Simulation summary

r²SCAN+SOC predicts that trigonal Ac(OH)S (No. 156) has an energy separation between the VBM and the split-off band of 0.33 eV, a valence-band spin-splitting energy of 0.00 meV, a conduction band spin-splitting energy of 3 meV and a SOC-induced spin-splitting parameter α (conduction band) of 0.17 eV Å.
DFT-r2SCAN predicts that cubic ScMoN2 (No. 216) has a volumetric mass density of 6.66 g/cm3, an energy relative to competing phases of -24 meV atom⁻¹ and an E_coh of 6.20 eV/atom.
DFT-r2SCAN predicts that tetragonal La2ZnIn (No. 123) has a C11 of 68.7 GPa, a C12 of 37.4 GPa, a C13 of 40.7 GPa, a C33 of 64.1 GPa, a C44 of 38.1 GPa and a C66 of 29.4 GPa.
optB88-vdW predicts that triclinic C5H7N11O6 (No. 2) (external pressure of 0.5 GPa) (remark: doubtful) has a harmonic average of the effective mass of holes over crystal directions of 4.556 m_0.
DFT-r2SCAN gives Ti5MoGa2 (P-4m2) a formation energy of -0.33 eV/atom.
r²SCAN+rVV10 predicts that Cs2SrPaSe4 (P2/m) has an average partial charge on cesium by Bader partitioning of 0.78 e, an average partial charge on strontium by Bader partitioning of 1.50 e, an average partial charge on protactinium by Bader partitioning of 2.13 e and an average partial charge on selenium by Bader partitioning of -1.29 e.
r²SCAN+rVV10 gives monoclinic C12H16CaN12O16Rb2 (No. 12) a C44 of 2.2 GPa, a C55 of 24.3 GPa, a C66 of 5.4 GPa, a C15 of 18.9 GPa, a C25 of 10.8 GPa and a C35 of 10.2 GPa.
DFT-r2SCAN gives VPt (P4/mmm) an average Fermi velocity of 4.882 10⁵ m/s, a G_Hill of 148.9 GPa, a Hill-averaged Young's modulus of 376.3 GPa, an energy difference ΔE with respect to the Pmma phase of -18.15 meV atom⁻¹, a Poisson's ratio (Voigt–Reuss–Hill average) of 0.264 and a longitudinal wave speed cL in a polycrystal of 5.647 km s⁻¹.
PET-OMat-S (machine-learned potential) gives EuHBr (P4/nmm) a formation energy of -1.44 eV/atom.
r²SCAN+rVV10 shifted to the HSE06 gap predicts that orthorhombic SiOF2 (No. 52) has a refractive index n along [100] at λ = 589 nm of 1.34, a b-axis refractive index at 589 nm of 1.35 and a refractive index along the c axis at 589 nm of 1.34.
DFT-HSE06 predicts that the (001) surface of Pd4As (P-421c) (11.3 Å film) has a calculated VBM–CBM gap of 0.00 eV.
r²SCAN+U predicts that monoclinic Tl2HgNpCl8 (No. 10) has a modulus of the Np atomic spin moment with SO coupling of 2.74 μB and a net spin magnetic moment including spin–orbit interaction of 2.87 μB per formula unit.
DFT-r2SCAN gives tetragonal Ni2RhPt (No. 139) a shortest Ni–Pt bond length of 2.60 angstrom and a shortest Ni–Rh bond length of 2.60 angstrom.
DFT-r2SCAN gives orthorhombic Sc2Pd5Ga (No. 55) (remark: metallic, and in good metals electrons carry most of the heat) a ratio of bulk to shear moduli (K/G) of 4.84, a longitudinal wave velocity of 4.59 km s⁻¹, a vt of 1.85 km s⁻¹, a Debye sound velocity vD of 2.09 km s⁻¹, a θD of 248 K and a minimal lattice thermal conductivity (k_min) of 0.73 W/(m K).
DFT-r2SCAN gives cubic TiCoPtGa (No. 216) a calculated SOC-corrected band gap of 0.00 eV.
DFT-r2SCAN gives hexagonal Hf4ZnC2As (No. 187) a volume per atom of 16.1 Å^3/atom.
DFT-HSE06 predicts that monoclinic Li3SbSe3S (No. 8) has an average distance from S to its 4 nearest neighbors of 2.419 angstrom and an average distance from Se to its 4 nearest neighbors of 2.548 angstrom.
DFT-r2SCAN gives monoclinic Ba2Ir2In (No. 15) a magnitude of the In quadrupole coupling constant of 253 MHz and a highest ν_NQR(In) of 40.9 MHz.
HSE06+BSE predicts that rhombohedral MoSbF6 (No. 148) (with the lattice vectors of MoBiF6) has a binding energy Eb of the lowest-energy direct exciton of 3.333 eV and a spectral position of the lowest-energy bright exciton of 2.909 eV.
DFT-PBEsol gives a neutral Hf vacancy in HfTiN2 (I41/amd) (32-atom cell) (remark: doubtful) an optical constant k at λ = 589 nm of 1.530.
DFT-r2SCAN predicts that monoclinic AgAu3Ga2 (No. 15) has an average Bader volume of Ag of 17.4 Å^3, an average Bader volume of Au of 21.1 Å^3 and an average Bader volume of Ga of 13.2 Å^3.
r²SCAN+U predicts that AgCoF3 (R-3c) has an average on-site IFC (Ag) of 53 N/m, an average on-site IFC (Co) of 202 N/m and an average on-site IFC (F) of 90 N/m.
r²SCAN shifted to the HSE06 gap gives BaLaAlO4 (P212121) a zero-frequency electronic refractive index of 1.90, an electronic contribution to the dielectric constant of 3.61, an optical constant n at 589 nm of 1.93, a static electronic birefringence of 0.037, an optical anisotropy Δn (589 nm) of 0.040 and a constringence of 45.
SevenNet-0 (machine-learned potential) gives rhombohedral AgHoO2 (No. 166) (remark: not the ground state) a formation energy of -2.20 eV/atom.